First-principles data

trigonal Ca(OH)2(0001) deposited on bcc Mo(110)
functional: r²SCAN+rVV10
remark: an idealized interface; this method failed its lab check
relaxed-ion A/C of the interface: -6.5 m²/F
interface contribution to EOT (relaxed ions): -2.2 angstrom

P42/nmc ZrO2(101) on Fm-3m Ir(111)
functional: r²SCAN+rVV10
remark: it rests on a soft mode; an idealized interface; this method failed its lab check
relaxed-ion A/C of the interface: 0.6 m²/F
interface contribution to EOT (relaxed ions): 0.2 angstrom

rhombohedral Al2O3(01-12) deposited on α-W(100)
functional: r²SCAN+rVV10
remark: an idealized interface; this method failed its lab check
relaxed-ion A/C of the interface: -1.4 m²/F
interface contribution to EOT (relaxed ions): -0.5 angstrom